DFT results

formula  space group  system  theory  remark  result  measured
Nb5B3C  Cmcm  -  PBEsol, at 300 K with vibrations  -  PBEsol volume at 300 K including vibrational effects 12.15 A^3/atom  -
Cs4Mn3V4O15  C2/m  -  r2SCAN  -  mass density 3.88 g/cc; ΔE vs. competing phases 38 meV/atom; cohesive energy 5.25 eV per atom  -
Co6TiSc  Fm-3m  -  r2SCAN  -  root-mean-square band velocity at EF 3.56 10⁵ m/s; ω_p²(majority spin) − ω_p²(minority spin) -1.1 eV²  -
B1 strontium selenide  -  under uniaxial strain of -2.4% in the [110] direction, other dimensions fixed  PBE0@PBE  -  computed bandgap energy 3.6 eV  unstrained SrSe (NaCl type, Fm-3m): band gap 3.81 eV (single crystal, 2 K, indirect, X conduction band to Gamma valence band)
PtRa5Na3  I4mm  -  r2SCAN  -  net spin moment 0.0 Bohr magnetons per atom  -
YbBaTe4  P4/nbm  -  PBE  -  mass density 6.56 g/cc; ΔE vs. competing phases 9 meV/atom; cohesive energy 3.31 eV per atom; DOS at the Fermi level 0.25 per eV per atom  -
NaCl-type lanthanum phosphide  -  under 2 GPa pressure  MACE-MPA-0 (machine-learned potential)  without LO-TO splitting  highest-frequency Γ mode without LO–TO splitting 173 1/cm  -
CuInTe2  I-42d  -  PET-OMAD-S (machine-learned potential)  -  formation energy per atom -0.2 eV per atom  formation enthalpy -107.1 kJ/mol